(0 1 0)-oriented InTeS surface (P21/c), top layer InTe, then 2 S, from the bulk band edges by HSE06 -> VBM depth below vacuum 5.05 eV
NdMoBO6 (P21/c) by r²SCAN (remark: without LO-TO splitting) -> highest Γ-point phonon frequency 1462 cm-1
KMgCuS2 (P2/c), at a pressure of 3 GPa by HSE06 -> volume per atom 21.5 Å³ per atom
Co2NiSi3P6 (C2), -2.4% biaxial strain parallel to (010) by SevenNet-0 (machine-learned potential) (remark: doubtful: it relaxed to a cell whose proportions differ from the given one's by over 8%) -> energy relative to the unstrained structure 6.645 meV atom⁻¹, average of the two in-plane principal stresses (tension taken as positive) -2.510 GPa